Computed values

According to PBE+D3(BJ), a 2D slab of ordered InSe0.5S0.5 in R3m (2-layer) has a cleaving energy of 0.30 J/m2.
According to PBE+D3(BJ), a 2D slab of ordered W0.5Mo0.5Te2 in Pmn2_1 (1L) has a cleaving energy of 0.57 J/m2.
According to PBE+D3(BJ), a sheet of HfZrTiSe6 in P312 (2 layers) has a cleaving energy of 0.49 J/m2.
At the PBE+D3(BJ) level, a sheet of VNbSe4 in P2/m (2 layers) shows a cleaving energy of 0.62 J/m2.
At the LDA level, a 2D slab of TiS2 in P-3m1 (2-layer) shows a cleaving energy of 0.41 J/m2.
At the PET-OMat-S+D3(BJ) (machine-learned potential) level, a sheet of WSSe in P-3m1 (3 layers) shows a cleaving energy of 0.57 J/m2.
At the vdW-DF2 level, a sheet of tetradymite-type Bi2Te2Se in R-3m (1 layer) shows a cleaving energy of 0.25 J/m2.
According to MACE-MPA-0+D3(BJ) (machine-learned potential), a 2D slab of SnPtS2Se2 in Pm (3-layer) has a cleaving energy of 0.51 J/m2.
At the PBE+D3(BJ) level, a sheet of Sn2S3Se in Pm (2 layers) shows a cleaving energy of 0.34 J/m2.
At the PBE+D3(BJ) level, a 2D slab of ordered WSe1.5Te0.5 in P2_1/m (1L) shows a cleaving energy of 0.58 J/m2.
At the r2SCAN+rVV10 level, a 2D slab of BN in P-6m2 (3-layer) shows a cleaving energy of 0.41 J/m2.
At the PBEsol+D3 level, a 2D slab of TlGaSeTe in R3m (2-layer) shows a cleaving energy of 0.46 J/m2.